Simulation summary

We ran r²SCAN on Ba2YbReO6 (#225) and found that its states at the Fermi level per eV per atom of its element (Ba 5d) is 0.081, its states at the Fermi level per eV per atom of its element (Yb 5d) is 0.14, its states at the Fermi level per eV per atom of its element (Yb 4f) is 1.72, its states at the Fermi level per eV per atom of its element (Re 5d) is 1.87 and its states at the Fermi level per eV per atom of its element (O 2p) is 0.20.
When TiW2AlC2 (#194) is calculated with r²SCAN, the states at the Fermi level per eV per atom of its element (Ti 3d) is 0.35, the states at the Fermi level per eV per atom of its element (W 5d) is 0.98, the states at the Fermi level per eV per atom of its element (Al 3p) is 0.13 and the states at the Fermi level per eV per atom of its element (C 2p) is 0.090.
We ran r²SCAN on Sc3NiAl3Sn2 (#189) and found that its states at the Fermi level per eV per atom of its element (Sc 3d) is 0.89, its states at the Fermi level per eV per atom of its element (Ni 3d) is 0.86, its states at the Fermi level per eV per atom of its element (Al 3p) is 0.25, its states at the Fermi level per eV per atom of its element (Sn 5s) is 0.032 and its states at the Fermi level per eV per atom of its element (Sn 5p) is 0.23.
When Ba4Y2Cu5FeO14 (#65) is calculated with r²SCAN+U, the states at the Fermi level per eV per atom of its element (Ba 5d) is 0.013, the states at the Fermi level per eV per atom of its element (Y 4d) is 0.007, the states at the Fermi level per eV per atom of its element (Cu 3d) is 0.14, the states at the Fermi level per eV per atom of its element (Fe 3d) is 0.091 and the states at the Fermi level per eV per atom of its element (O 2p) is 0.24.
When YHfN2 (#166) is calculated with r²SCAN, the states at the Fermi level per eV per atom of its element (Y 4d) is 0.32, the states at the Fermi level per eV per atom of its element (Hf 5d) is 0.35 and the states at the Fermi level per eV per atom of its element (N 2p) is 0.073.
We ran r²SCAN on CaYPd2 (#123) and found that its states at the Fermi level per eV per atom of its element (Ca 3d) is 0.40, its states at the Fermi level per eV per atom of its element (Y 4d) is 0.68 and its states at the Fermi level per eV per atom of its element (Pd 4d) is 0.12.
When Sc2ZnS (#63) is calculated with r²SCAN, the states at the Fermi level per eV per atom of its element (Sc 3d) is 0.92, the states at the Fermi level per eV per atom of its element (Zn 3d) is 0.023 and the states at the Fermi level per eV per atom of its element (S 3p) is 0.041.
We ran r²SCAN on Sc2MgNi2 (#127) and found that its states at the Fermi level per eV per atom of its element (Sc 3d) is 1.10 and its states at the Fermi level per eV per atom of its element (Ni 3d) is 0.37.
When Ba2InSn3 (Cm) is calculated with r²SCAN, the states at the Fermi level per eV per atom of its element (Ba 5d) is 0.46, the states at the Fermi level per eV per atom of its element (In 5s) is 0.069, the states at the Fermi level per eV per atom of its element (In 5p) is 0.45, the states at the Fermi level per eV per atom of its element (Sn 5s) is 0.024 and the states at the Fermi level per eV per atom of its element (Sn 5p) is 0.30.
When Y4RhSb (P21/m) is calculated with r²SCAN, the states at the Fermi level per eV per atom of its element (Y 4d) is 0.91, the states at the Fermi level per eV per atom of its element (Rh 4d) is 0.19, the states at the Fermi level per eV per atom of its element (Sb 5s) is 0.024 and the states at the Fermi level per eV per atom of its element (Sb 5p) is 0.14.
We ran r²SCAN on TiTa3Fe8 (R3m) and found that its states at the Fermi level per eV per atom of its element (Ti 3d) is 0.88, its states at the Fermi level per eV per atom of its element (Ta 5d) is 1.37 and its states at the Fermi level per eV per atom of its element (Fe 3d) is 0.59.
When BiCuSnTe3 (#11) is calculated with r²SCAN+rVV10, the states at the Fermi level per eV per atom of its element (Te 5p) is 0.16.
We ran r²SCAN on Hf3IrN (#63) and found that its states at the Fermi level per eV per atom of its element (Hf 5d) is 0.39, its states at the Fermi level per eV per atom of its element (Ir 5d) is 0.42 and its states at the Fermi level per eV per atom of its element (N 2p) is 0.039.
We ran r²SCAN on VW2Mo (Immm) and found that its states at the Fermi level per eV per atom of its element (V 3d) is 0.52, its states at the Fermi level per eV per atom of its element (W 5d) is 0.27 and its states at the Fermi level per eV per atom of its element (Mo 4d) is 0.29.
When Zr5Pb3Sb (#193) is calculated with r²SCAN, the states at the Fermi level per eV per atom of its element (Zr 4d) is 0.63, the states at the Fermi level per eV per atom of its element (Pb 6s) is 0.004, the states at the Fermi level per eV per atom of its element (Pb 6p) is 0.081, the states at the Fermi level per eV per atom of its element (Sb 5s) is 0.008 and the states at the Fermi level per eV per atom of its element (Sb 5p) is 0.15.
When ScHfSb (#139) is calculated with r²SCAN, the states at the Fermi level per eV per atom of its element (Sc 3d) is 1.33, the states at the Fermi level per eV per atom of its element (Hf 5d) is 1.10, the states at the Fermi level per eV per atom of its element (Sb 5s) is 0.008 and the states at the Fermi level per eV per atom of its element (Sb 5p) is 0.081.
We ran r²SCAN on La2Pt4Ga3 (#64) and found that its states at the Fermi level per eV per atom of its element (La 5d) is 0.63, its states at the Fermi level per eV per atom of its element (La 4f) is 0.079, its states at the Fermi level per eV per atom of its element (Pt 5d) is 0.29, its states at the Fermi level per eV per atom of its element (Ga 4s) is 0.062 and its states at the Fermi level per eV per atom of its element (Ga 4p) is 0.42.
When Eu3Ge5 (#63) is calculated with r²SCAN, the states at the Fermi level per eV per atom of its element (Eu 5d) is 0.38, the states at the Fermi level per eV per atom of its element (Eu 4f) is 0.59, the states at the Fermi level per eV per atom of its element (Ge 4s) is 0.018 and the states at the Fermi level per eV per atom of its element (Ge 4p) is 0.23.
When Y2CuSe4 (#11) is calculated with r²SCAN, the states at the Fermi level per eV per atom of its element (Y 4d) is 0.019, the states at the Fermi level per eV per atom of its element (Cu 3d) is 0.053 and the states at the Fermi level per eV per atom of its element (Se 4p) is 0.090.
When LaHfNi10 (#47) is calculated with r²SCAN, the states at the Fermi level per eV per atom of its element (La 5d) is 0.28, the states at the Fermi level per eV per atom of its element (La 4f) is 0.052, the states at the Fermi level per eV per atom of its element (Hf 5d) is 0.40 and the states at the Fermi level per eV per atom of its element (Ni 3d) is 0.67.
When Ba2AgZn6Al (#12) is calculated with r²SCAN, the states at the Fermi level per eV per atom of its element (Ba 5d) is 0.84, the states at the Fermi level per eV per atom of its element (Ag 4d) is 0.039, the states at the Fermi level per eV per atom of its element (Zn 3d) is 0.007 and the states at the Fermi level per eV per atom of its element (Al 3p) is 0.39.
When Ca2Au2Sn (P4/mbm) is calculated with r²SCAN, the states at the Fermi level per eV per atom of its element (Ca 3d) is 0.27, the states at the Fermi level per eV per atom of its element (Au 5d) is 0.040, the states at the Fermi level per eV per atom of its element (Sn 5s) is 0.038 and the states at the Fermi level per eV per atom of its element (Sn 5p) is 0.51.
When CuZrVS4 (#74) is calculated with r²SCAN, the states at the Fermi level per eV per atom of its element (Cu 3d) is 0.16, the states at the Fermi level per eV per atom of its element (Zr 4d) is 0.10, the states at the Fermi level per eV per atom of its element (V 3d) is 1.39 and the states at the Fermi level per eV per atom of its element (S 3p) is 0.13.
When MgZrZn (#99) is calculated with r²SCAN, the states at the Fermi level per eV per atom of its element (Zr 4d) is 1.16 and the states at the Fermi level per eV per atom of its element (Zn 3d) is 0.014.
We ran r²SCAN on Y5Si3 (#140) and found that its states at the Fermi level per eV per atom of its element (Y 4d) is 1.26 and its states at the Fermi level per eV per atom of its element (Si 3p) is 0.16.
We ran r²SCAN on VCoRhZn (#99) and found that its states at the Fermi level per eV per atom of its element (V 3d) is 0.99, its states at the Fermi level per eV per atom of its element (Co 3d) is 0.43, its states at the Fermi level per eV per atom of its element (Rh 4d) is 0.56 and its states at the Fermi level per eV per atom of its element (Zn 3d) is 0.013.
When Y12Ga9Ge11 (#38) is calculated with r²SCAN, the states at the Fermi level per eV per atom of its element (Y 4d) is 0.42, the states at the Fermi level per eV per atom of its element (Ga 4s) is 0.020, the states at the Fermi level per eV per atom of its element (Ga 4p) is 0.20, the states at the Fermi level per eV per atom of its element (Ge 4s) is 0.012 and the states at the Fermi level per eV per atom of its element (Ge 4p) is 0.14.
When Nb2Fe3Zn (R-3m) is calculated with r²SCAN, the states at the Fermi level per eV per atom of its element (Nb 4d) is 0.96, the states at the Fermi level per eV per atom of its element (Fe 3d) is 0.59 and the states at the Fermi level per eV per atom of its element (Zn 3d) is 0.027.
We ran r²SCAN on Cu2AgIn (#225) and found that its states at the Fermi level per eV per atom of its element (Cu 3d) is 0.080, its states at the Fermi level per eV per atom of its element (Ag 4d) is 0.057, its states at the Fermi level per eV per atom of its element (In 5s) is 0.085 and its states at the Fermi level per eV per atom of its element (In 5p) is 0.45.
We ran r²SCAN on Ni14PtCu (#38) and found that its states at the Fermi level per eV per atom of its element (Ni 3d) is 1.06, its states at the Fermi level per eV per atom of its element (Pt 5d) is 0.49 and its states at the Fermi level per eV per atom of its element (Cu 3d) is 0.33.
When Sr2Sc2Sn2O (#139) is calculated with r²SCAN, the states at the Fermi level per eV per atom of its element (Sr 4d) is 0.011, the states at the Fermi level per eV per atom of its element (Sc 3d) is 0.11, the states at the Fermi level per eV per atom of its element (Sn 5s) is 0.002, the states at the Fermi level per eV per atom of its element (Sn 5p) is 0.046 and the states at the Fermi level per eV per atom of its element (O 2p) is 0.007.
We ran r²SCAN on La3Pd7Au2 (#166) and found that its states at the Fermi level per eV per atom of its element (La 5d) is 0.65, its states at the Fermi level per eV per atom of its element (La 4f) is 0.077, its states at the Fermi level per eV per atom of its element (Pd 4d) is 0.20 and its states at the Fermi level per eV per atom of its element (Au 5d) is 0.074.